Simulation summary

When Ga5SbAs4 (Cmc21) is calculated with DFT-r2SCAN, the volume of the conventional unit cell is 957.6 Å³ and the number of atoms in the cell is 40.